Calculations on FeAs3O9 (space group Cc) with r2SCAN+U yield a distance to the next valence band of its spin of 0.11 eV.
With r2SCAN meta-GGA, we obtain for Ta3AsTe3 (space group P63/m) a unscreened plasma energy of free electrons of 1.77 eV, a least unscreened plasma energy over polarisations of 1.47 eV, a lowest plasmon of 19.43 eV, a sunlight absorbed by an opaque piece of 56 %, a daylight through a 10 nm film of 39 % and a width of hyperbolic range of 0.00 eV.
With r2SCAN meta-GGA, we obtain for the HfNi2Si3(001) surface (space group I4/mmm) (nonmagnetic calculation) a surface energy of 1.16 J/m².
Calculations on NaFeF4 (space group P21/c) with r2SCAN+U yield an energy of formation of -2.79 eV per atom.
Calculations on Lu2CN2O2 (space group P6_3/mmc) with HSE06 hybrid DFT yield a calculated smallest direct gap of 5.174 eV.
Calculations on CaGa4O7 (space group C2/c) with r2SCAN meta-GGA yield a density of 4.41 g/cm³, an energy above competing phases of -2 meV/atom and a cohesive energy of 5.08 eV/atom.
With r2SCAN meta-GGA, we obtain for Pd4SnSb (space group C2/m) a mean Bader basin volume (Pd) of 17.6 Å³, a mean Bader basin volume (Sn) of 17.3 Å³ and a mean Bader basin volume (Sb) of 18.9 Å³.
With r2SCAN shifted to the HSE06 gap, we obtain for Tl2CrPu3O12 (space group C2/m) a refractive index at 589 nm (at 57° from c) of 2.81, a refractive index at 589 nm (at 26° from a) of 3.10 and a refractive index at 589 nm (along b) of 3.31.
Calculations on LiRhSi2 (space group P2_1/m) with GGA-PBEsol yield a lowest optical phonon at the zone centre (negative if imaginary) of 72.13 cm⁻¹.
With G0W0 from r2SCAN (with r2SCAN's spin-orbit coupling added), we obtain for Ca2Si2AsP3 (space group C2) a calculated least direct gap by G0W0 with spin-orbit coupling of 2.50 eV and a calculated excess of the least direct gap over the band gap by G0W0 with spin-orbit coupling of 0.23 eV.
With r2SCAN meta-GGA, we obtain for Sr2MgSnO5 (space group Cmc2_1) (remark: without LO-TO splitting) a top optical phonon of 635 cm⁻¹.
Calculations on hole transport in Sr2InTaO6 (space group I4/m) with HSE06+SOC yield a Seebeck coefficient at 300 K (doping 1e+18 per cm³) of 779 μV/K, a Seebeck coefficient at 300 K (doping 1e+19 per cm³) of 581 μV/K, a Seebeck coefficient at 300 K (doping 1e+20 per cm³) of 383 μV/K and a Seebeck coefficient at 300 K (doping 1e+21 per cm³) of 190 μV/K.
Calculations on Ag2CdGeTe2Se2 (space group Fmm2) with r2SCAN+SOC (remark: The undoped crystal's own electrons and holes change the coefficient by 10 μV/K or more up to 10¹⁹ per cm³ at 300 K, up to 10²⁰ at 600 K and up to 10²⁰ at 900 K, and the second set's often at heavier doping and lower temperature too. Those values, of which some even have their sign reversed, hang on the gap, and on giving electrons and holes the same relaxation time. r2SCAN usually makes a gap too narrow. HSE06 gives these bands a gap of 0.41 eV) yield a undoped Seebeck coefficient (300 K) of -38 μV/K, a undoped Seebeck coefficient (600 K) of -36 μV/K and a undoped Seebeck coefficient (900 K) of -40 μV/K.
With vdW-DF3-opt1, we obtain for the RhNi2Te6(10-10) surface (space group P-31m) (17.5 Å thick layer) (remark: doubtful: it includes the strain energy of another functional's geometry) a surface energy of 0.77 J/m².
Calculations on Sr3Sc2O7 (space group I4/mmm) with r2SCAN meta-GGA yield a density of 4.44 g/cm³, an energy above competing phases of 137 meV/atom, a cohesive energy of 5.79 eV/atom and a states at Fermi level of 0.67 per eV per atom.
Calculations on O on Te's site in CaTe2 (space group Pa-3) with HSE06 hybrid DFT (remark: further charges may be stable) yield a transition level above valence band (0/-2) of 1.40 eV and a transition level below conduction band (0/-2) of 1.19 eV.